First-principles data

Calculations on orthorhombic zinc tantalate with r2SCAN shifted to the HSE06 gap yield a lowest photon energy with direct absorption coefficient α_dir ≥ 1 μm⁻¹ of 4.93 eV, a calculated E_onset − E_g of 0.24 eV, a lowest photon energy with direct absorption coefficient α_dir ≥ 10 μm⁻¹ of 5.33 eV, an absorption coefficient at 589 nm from direct transitions of 0.00 per μm and an ideal solar conversion efficiency of a 0.5 micron thick PV cell without phonon-assisted absorption of 0.0 %.
With r2SCAN, we obtain for Ti5Ga2N3 in R-3m, rhombohedral a density of 5.72 g/cm3, a formation energy ΔE_cp relative to the most competing phases of 13 meV atom⁻¹, an E_coh per atom of 5.79 eV/atom and a density of states at the Fermi level of 0.56 per eV per atom.
Calculations on cobalt borate phosphate (Co3(BO3)(PO4)) in Cm, monoclinic with r2SCAN+U yield a paramagnetic Curie temperature θ_p of -24 K.
With r2SCAN with HSE06 band edges, we obtain for Ge-site Sb in trigonal potassium fluorogermanate (under the most favorable growth conditions for the defect) an E_f(q = +1, E_F = E_VBM) of -4.81 eV and an E_f(q = -1, E_F = E_VBM) of 6.85 eV.